## Cr3Nb7 (C2/m, #12)
DFT-HSE06 results
volume of the conventional unit cell (Z = 2): 318.2 Å³

## ordered PtBr0.5Cl1.5 (Cmc21, #36)
DFT-HSE06 results
volume of the conventional unit cell: 748.3 Å³
number of atoms in the cell: 24
volume per atom: 31.18 Å³

## ZnNiGe2O6 (R3, #146)
DFT-HSE06 results
volume of the conventional unit cell (hexagonal axes): 291.9 Å³
number of formula units Z: 3

## Ru3NiSi2 (P-4m2, #115)
DFT-PBEsol results
volume of the conventional unit cell (6 atoms): 83.23 Å³

## purple plague (AuAl2) (Fm-3m, #225)
PET-OMat-S (machine-learned potential) results
volume of the conventional unit cell: 221.5 Å³
number of atoms in the cell: 12

## Sc2PdAu (P4/mmm)
PET-OMAD-S (machine-learned potential) results
volume of the conventional unit cell (4 atoms): 72.47 Å³
volume per atom: 18.12 Å³

## Pt2CoPdNi4Si4 (I4mm, #107)
vdW-DF-C09 results
volume of the conventional unit cell (24 atoms): 295.9 Å³

## Mg3Zn12SiSe16 (I-4m2, #119)
r2SCANh results
volume of the conventional unit cell: 1524 Å³
number of formula units Z: 2
volume per atom: 23.81 Å³